Simulation summary

Q: What does DFT-r2SCAN give for MgAu$_{2}$O$_{4}$ (magnesium gold oxide) in C2/c?
A: The shear modulus of elasticity is 58 GPa and the elastic modulus (E) is 147 GPa.

Q: What does r2SCAN+U give for Mg$_{5}$NiO$_{6}$ (magnesium nickel oxide) in C2/m?
A: The DOS effective mass m$_{d}$* of the conduction band is 28 m_e, the effective conduction band density of states (300 K) is 3.8e+21 per cm³, the energy difference from the first conduction band to the next with the same spin is 0.00 eV, the m$_{h}$* is 7.3 m_e, the hole density-of-states effective mass is 17 m_e and the effective density of states at the valence band edge at 300 K is 1.8e+21 per cm³.

Task: estimate the r2SCAN with HSE06's shift result for amorphous Si9Se73Te18 (remark: a learned potential made the glass).
Answer: refractive index (1550 nm) 3.090

Q: What does DFT-r2SCAN give for GdScGe2O7 in C2, No. 5?
A: The Ge–O nearest-neighbor distance is 1.74 Å, the Sc–O nearest-neighbor distance is 2.08 Å and the Gd–O nearest-neighbor distance is 2.25 Å.

Task: estimate the DFT-r2SCAN result for a (100) slab of Ca$_{3}$Ni$_{4}$Si$_{4}$ (calcium nickel silicide) in I-43m (terminated by 3 Ca, with 2 Ni beneath).
Answer: WF 3.0 eV

Q: What does DFT-r2SCAN give for SrZrN$_{2}$ (strontium zirconium nitride) in I4$_{1}$/amd?
A: The average volume of strontium atoms by Bader partitioning is 15.2 Å3, the average volume of zirconium atoms by Bader partitioning is 12.3 Å3 and the average volume of nitrogen atoms by Bader partitioning is 15.8 Å3.

Task: estimate the r2SCAN+U result for Mg$_{2}$Co$_{3}$O$_{8}$ (magnesium cobalt oxide) in P6$_{3}$mc.
Answer: in-plane electron effective mass m*$_{ab}$ 1.9 m_e

Q: What does DFT-r2SCAN give for the Ca-Hf-Au compound CaHfAu$_{2}$ in P4/mmm?
A: The colour parameter L* is 73, the CIE 1976 a* coordinate is 0.00, the CIELAB yellow-blue coordinate b* is 7 and the C*$_{ab}$ is 7.